First-principles data

At the r2SCAN+rVV10 with HSE06 band edges level, the point defect Sn_As in As3 Ge3 Rb1 (space group Pnma, #62) (4c site (0.04, 0.25, 0.87), most favorable growth conditions for this defect) shows a formation energy with Fermi level at valence band top (charge 0) of 1.22 eV and a formation energy with Fermi level at valence band top (charge -1) of 1.28 eV.
According to r2SCAN+U, Cl6 Co1 Pd1 Rb2 (space group R-3m, #166) has a mean Bader basin volume (Rb) of 26.7 Å³, a mean Bader basin volume (Co) of 10.5 Å³, a mean Bader basin volume (Pd) of 15.5 Å³ and a mean Bader basin volume (Cl) of 27.6 Å³.
At the PET-OMat-S (machine-learned potential) level, AlB2As3 (space group I-4m2) (at 5 GPa) shows a volume of 16.2 Å³/atom.
According to r²SCAN, Be1 Hg1 Mg2 S4 (space group R3m, #160) (remark: without LO-TO splitting) has a highest zone-center phonon frequency of 629 cm-1.
At the r²SCAN level, Rh1 Ru1 Sc6 (space group I4/mmm, #139) shows a nearest neighbours (Sc–Rh) of 2.77 Å, a nearest neighbours (Sc–Ru) of 2.77 Å and a nearest neighbours (Sc–Sc) of 3.09 Å.
At the r²SCAN level, Rb1 Rh1 S1 Se1 (space group R3m, #160) shows a mean electron effective mass of 0.40 m_e.
According to r2SCAN+rVV10, O2 Pt1 Rb5 Se1 (space group P4/mmm, #123) has a net magnetic moment of 0.00 μB/atom.
At the r²SCAN level, Ca2 Na1 Np1 O6 (space group R3, #146) shows a mean Bader charge (Na) of 0.88 e, a mean Bader charge (Ca) of 1.61 e, a mean Bader charge (Np) of 2.87 e and a mean Bader charge (O) of -1.16 e.
At the HSE06 + spin-orbit coupling level, holes in Sn3TeSeS (space group P21/m) shows a Seebeck coefficient at 600 K (doping 1e+18 per cm³) of 497 μV/K, a Seebeck coefficient at 600 K (doping 1e+19 per cm³) of 364 μV/K, a Seebeck coefficient at 600 K (doping 1e+20 per cm³) of 184 μV/K and a Seebeck coefficient at 600 K (doping 1e+21 per cm³) of 60 μV/K.
At the r²SCAN level, Co1 Ga1 Sc2 (space group Fm-3m, #225) (remark: metallic, and in good metals electrons carry most of the heat) shows a bulk over shear modulus of 1.60, a longitudinal sound speed of 5.71 km/s, a transverse sound speed of 3.34 km/s, a mean sound speed of 3.70 km/s, a Debye temperature of 425 K and a minimum lattice thermal conductivity of 1.0 W/(m K).
At the r²SCAN level, Au2 Ge1 Pd3 (space group Cmmm, #65) shows a permittivity at 633 nm (ε1) of -6.5 and a permittivity at 633 nm (ε2) of 16.
According to HSE, the point defect O_F in ordered Ga₀.₅Al₀.₅F₃ (space group R-3, #148) has a transition level above valence band (+1/0) of 1.91 eV, a transition level below conduction band (+1/0) of 7.01 eV, a transition level above valence band (0/-1) of 4.98 eV and a transition level below conduction band (0/-1) of 3.94 eV.
At the GGA-PBEsol level, Cu1 Nb1 Pt1 Rh1(100) (space group I-4m2, #119) (3.9 Å thick) shows a work function of 5.05 eV.
According to r²SCAN, Bi1 Cs1 Na2 (space group Pmmn, #59) (under uniaxial strain of -1% in the [010] direction) has a lowest optical phonon at the zone centre (negative if imaginary) of 36.45 cm⁻¹.
According to r²SCAN, P7 Ru12 Sc2 (space group P-6, #174) has a unscreened plasma energy of free electrons of 2.03 eV, a sunlight absorbed by an opaque piece of 45 %, a daylight through a 10 nm film of 18 % and a mean interband ε2 from 800 to 2500 nm of 34.
At the GGA-PBEsol level, In1 N2 Ti4 Zn1 (space group P-6m2, #187) (under uniaxial strain of -3% in the [1-100] direction) shows a lowest optical phonon at the zone centre (negative if imaginary) of 78.10 cm⁻¹.
At the r2SCAN+rVV10 level, a-Ge₄₁S₅₉ (remark: a learned potential made the glass; this method failed its lab check; its conductivities tend to be low) shows a Allen-Feldman thermal conductivity (100 K) of 0.180 W/(m K), a Allen-Feldman thermal conductivity (150 K) of 0.203 W/(m K), a Allen-Feldman thermal conductivity (200 K) of 0.215 W/(m K), a Allen-Feldman thermal conductivity (250 K) of 0.222 W/(m K), a Allen-Feldman thermal conductivity (400 K) of 0.230 W/(m K) and a Allen-Feldman thermal conductivity (500 K) of 0.233 W/(m K).
According to r2SCAN+rVV10 with HSE06 band edges, Fm-3m Rb2Se(111) on Cmcm BaPdS2(110) has a valence offset (film less substrate) of -0.06 eV and a conduction offset (film less substrate) of 1.37 eV.
According to r²SCAN, PdAu2Bi (space group Pmmn) has a colour CIELAB (L*) of 83, a colour CIELAB (a*) of 1, a colour CIELAB (b*) of 3 and a colour CIELAB (C*) of 4.
At the r²SCAN level, Ir1 La8 Rh3 (space group Cm, #8) (remark: elastically unstable) shows a density of 7.02 g/cm³.
At the HSE level, Y3BiS6 (space group R-3) shows a calculated least direct gap of 3.04 eV, a calculated band gap with spin-orbit coupling of 2.14 eV and a calculated least direct gap with spin-orbit coupling of 2.36 eV.
According to r2SCAN+rVV10 with HSE06 band edges, the point defect N_S in Ga2 Mg2 S4 Se1 (space group P-3m1, #164) (crystallographic site 2d, x/a = 1/3, y/b = 2/3, z/c = 0.4) has a transition level above valence band (0/-1) of 0.16 eV and a transition level below conduction band (0/-1) of 1.18 eV.
According to r²SCAN, Cu1 Ge2 Ta1 (space group P4/nmm, #129) has an absorption of a small sphere in water (400 to 700 nm) of 10 μm²/μm³ and an absorption of a small sphere in water (700 to 1350 nm) of 3.2 μm²/μm³.
According to r2SCAN with HSE06 band edges, the point defect As_Si in Fe1 Ru1 Si1 Ti1 (space group F-43m, #216) (in the growth environment that most promotes this defect) has a formation energy with Fermi level at valence band top (charge +1) of 0.96 eV and a formation energy with Fermi level at valence band top (charge 0) of 2.33 eV.
According to r2SCAN+rVV10, As1 Ba1 Sn1 (space group P4/nmm, #129) has a volume of 33.7 Å³/atom.
At the r²SCAN level, In1 Ru5 Si2 Zr2 (space group P4/mbm, #127) shows a mean Bader basin volume (Zr) of 13.5 Å³, a mean Bader basin volume (Ru) of 18.9 Å³, a mean Bader basin volume (In) of 15.8 Å³ and a mean Bader basin volume (Si) of 9.6 Å³.
According to AM05, C1 Mg1 Mo1 Ti1 (space group P6₃mc, #186) has a calculated band gap of 0.00 eV.
According to r2SCAN+rVV10, NbRu(111) (P4/mmm) on a BaCu₂S₂(100) (Pnma) substrate has a shortest distance across of 2.33 Å and an interface dipole of -0.000808 eV.
According to r2SCAN+rVV10, C₃H₁₂Ag₂Br₂N₆S₃ (space group P2/c, #13) has a calculated band gap of 3.15 eV.
According to r2SCAN + spin-orbit coupling, AgPtF5 (space group C2/c) (remark: The undoped crystal's own electrons and holes change the coefficient by 10 μV/K or more up to 10²⁰ per cm³ at 600 K and up to 10²¹ at 900 K, and the second set's often at heavier doping and lower temperature too. Those values, of which some even have their sign reversed, hang on the gap, and on giving electrons and holes the same relaxation time. r2SCAN usually makes a gap too narrow. HSE06 gives these bands a gap of 1.82 eV; The holes are so heavy that they may hop rather than move in bands, which the calculation assumes) has a undoped Seebeck coefficient (third, 300 K) of 495 μV/K, a undoped Seebeck coefficient (third, 600 K) of 286 μV/K and a undoped Seebeck coefficient (third, 900 K) of 198 μV/K.
According to r²SCAN, Al3 Nb2 Ru1 (space group P6₃/mmc, #194) has a bulk modulus of 179 GPa.
According to DFT-LDA, ordered VS₁.₅Te₀.₅ (space group P3m1, #156) (in the Ge₂S₃Te lattice) has a density of states within about 0.2 eV of the Fermi level of 0.841 states/eV per atom, a spin polarisation near the Fermi level of 9.23 % and a largest spin moment on one atom of 0.817 μB.